AgBiSn2Se4 (P2/m) / r2SCAN+rVV10 / zz component of the Ag electric-field-gradient tensor in its principal axis system: -0.40 ×10²¹ V/m² / EFG asymmetry parameter η at the Ag site: 0.98 / zz component of the Bi electric-field-gradient tensor in its principal axis system: -8.07 ×10²¹ V/m² / EFG asymmetry parameter η at the Bi site: 0.29 / absolute value of eQV_zz/h at the bismuth nucleus: 82.3 MHz / max. NQR freq. (Bi): 13.6 MHz
LaPd2Sn2 (I4/mmm) / r2SCAN / zz component of the La electric-field-gradient tensor in its principal axis system: -1.80 ×10²¹ V/m² / EFG asymmetry parameter η at the La site: 0.00 / absolute value of eQV_zz/h at the lanthanum nucleus: 8.95 MHz / max. NQR freq. (La): 1.92 MHz / zz component of the Pd electric-field-gradient tensor in its principal axis system: 0.95 ×10²¹ V/m² / EFG asymmetry parameter η at the Pd site: 0.00
SrMg2Ag3 (P6/mmm) / r2SCAN / zz component of the Sr electric-field-gradient tensor in its principal axis system: 2.11 ×10²¹ V/m² / EFG asymmetry parameter η at the Sr site: 0.00 / absolute value of eQV_zz/h at the strontium nucleus: 15.5 MHz / max. NQR freq. (Sr): 2.59 MHz / zz component of the Mg electric-field-gradient tensor in its principal axis system: -0.82 ×10²¹ V/m² / EFG asymmetry parameter η at the Mg site: 0.00
KCdZn2(BO3)2F (P-31c) / r2SCAN / zz component of the K electric-field-gradient tensor in its principal axis system: -1.69 ×10²¹ V/m² / EFG asymmetry parameter η at the K site: 0.00 / absolute value of eQV_zz/h at the potassium nucleus: 2.47 MHz / max. NQR freq. (K): 1.23 MHz / zz component of the Cd electric-field-gradient tensor in its principal axis system: -4.68 ×10²¹ V/m² / EFG asymmetry parameter η at the Cd site: 0.00
La2RuPd3As4 (P-4m2) / r2SCAN / zz component of the La electric-field-gradient tensor in its principal axis system: 1.29 ×10²¹ V/m² / EFG asymmetry parameter η at the La site: 0.12 / absolute value of eQV_zz/h at the lanthanum nucleus: 6.44 MHz / max. NQR freq. (La): 1.38 MHz / zz component of the Ru electric-field-gradient tensor in its principal axis system: -6.52 ×10²¹ V/m² / EFG asymmetry parameter η at the Ru site: 0.00
Cr3RhIr2 (Imma) / r2SCAN / zz component of the Rh electric-field-gradient tensor in its principal axis system: 3.51 ×10²¹ V/m² / EFG asymmetry parameter η at the Rh site: 0.00
Fe2NbV3(PO4)6 (P1) / r2SCAN+U / zz component of the Nb electric-field-gradient tensor in its principal axis system: 3.05 ×10²¹ V/m² / EFG asymmetry parameter η at the Nb site: 0.55 / absolute value of eQV_zz/h at the niobium nucleus: 23.6 MHz / max. NQR freq. (Nb): 3.83 MHz
LaMn2GeC (Cmcm) / r2SCAN / zz component of the La electric-field-gradient tensor in its principal axis system: 10.5 ×10²¹ V/m² / EFG asymmetry parameter η at the La site: 0.57 / absolute value of eQV_zz/h at the lanthanum nucleus: 52.4 MHz / max. NQR freq. (La): 10.8 MHz / zz component of the Mn electric-field-gradient tensor in its principal axis system: -6.15 ×10²¹ V/m² / EFG asymmetry parameter η at the Mn site: 0.64